Task: estimate the DFT-r2SCAN result for trigonal Zr₆N (P3̄1m).
Answer: unit-cell volume (7 atoms) 145.0 Å³ and volume per atom 20.71 Å³

Q: What does MACE-MPA-0 (machine-learned potential) give for TiNbRu2 (Pmma)?
A: The unit-cell volume is 122.9 Å³, the number of formula units Z is 2 and the volume per atom is 15.36 Å³.

Task: estimate the SevenNet-l3i5 (machine-learned potential) result for cubic GeSiO₄ (F4̄3m).
Answer: unit-cell volume (24 atoms) 459.5 Å³ and volume per atom 19.15 Å³

Task: estimate the PET-OMAD-S (machine-learned potential) result for tetragonal Mg₅SrN₂Sb₂ (I4/mmm).
Answer: unit-cell volume (20 atoms) 362.0 Å³

Task: estimate the r²SCAN+rVV10 result for monoclinic V₅F₁₂ (P2).
Answer: unit-cell volume (Z = 1) 201.3 Å³ and volume per atom 11.84 Å³

Task: estimate the SevenNet-0 (machine-learned potential) result for orthorhombic CdPt₂CaSr (Imm2).
Answer: unit-cell volume (Z = 2) 242.7 Å³

Q: What does optB88-vdW give for monoclinic BaNCSCl (P2₁/m)?
A: The unit-cell volume (Z = 2) is 231.9 Å³ and the volume per atom is 23.19 Å³.

Task: estimate the r²SCAN+U result for NaV3(SO4)2(OH)6 (R-3m).
Answer: unit-cell volume (hexagonal axes) 773.8 Å³ and number of atoms in the cell 78

Q: What does EAM (force field) give for monoclinic Al₂Ti (P2/m)?
A: The unit-cell volume is 103.3 Å³ and the number of atoms in the cell is 6.

Q: What does r²SCAN+rVV10 give for LiRhBi (Pnma)?
A: The unit-cell volume is 233.3 Å³ and the number of atoms in the cell is 12.

Q: What does DFT (LDA) give for hexagonal AlYAg (P6₃/mmc)?
A: The unit-cell volume (6 atoms) is 121.3 Å³.

Task: estimate the DFT-PBEsol result for rhombohedral FeLa₂LiO₆ (R3̄) (remark: not the ground state).
Answer: unit-cell volume (hexagonal axes, Z = 3) 328.8 Å³

Task: estimate the HSEsol+SOC result for tetragonal Al₅RhRu₅Nb (I4̄m2).
Answer: unit-cell volume 318.8 Å³ and number of formula units Z 2

Q: What does DFT-r2SCAN give for tetragonal Sn₄In₃AuBa₂ (P4̄m2)?
A: The unit-cell volume (Z = 1) is 301.7 Å³.

Task: estimate the r²SCAN+rVV10 result for orthorhombic Ge₂SbAs₃ (Pmc2₁).
Answer: unit-cell volume 604.1 Å³ and number of atoms in the cell 24

Task: estimate the DFT-r2SCAN result for trigonal Al₂TaHf₃C₂ (P3m1).
Answer: unit-cell volume (8 atoms) 127.0 Å³

Task: estimate the DFT-PBEsol result for monoclinic Cd₂SrCs₂S₄ (C2/m).
Answer: unit-cell volume (Z = 2) 527.8 Å³

Q: What does DFT-PBE give for hexagonal CrN (chromium nitride) (P6̄m2)?
A: The unit-cell volume is 16.13 Å³, the number of formula units Z is 1 and the volume per atom is 8.064 Å³.

Q: What does r²SCAN+rVV10 give for trigonal SnCs₂As₂Te₆ (P3̄)?
A: The unit-cell volume (11 atoms) is 430.8 Å³.

Q: What does DFT-HSE06 give for LiLuSe2 (P2/m)?
A: The unit-cell volume is 266.4 Å³ and the number of atoms in the cell is 12.

Task: estimate the PET-OMAD-S (machine-learned potential) result for hexagonal MoZr₃N₄ (P6̄m2).
Answer: unit-cell volume 89.43 Å³ and number of atoms in the cell 8

Q: What does MEAM (force field) give for cubic Al₃Co (Pm3̄m)?
A: The unit-cell volume (Z = 1) is 55.25 Å³.

Q: What does r²SCAN+rVV10 give for monoclinic AgSe₂Cl (P2₁/c)?
A: The unit-cell volume is 397.1 Å³ and the number of formula units Z is 4.

Task: estimate the DFT-r2SCAN result for ScMgSn (I4/mmm).
Answer: unit-cell volume (12 atoms) 275.2 Å³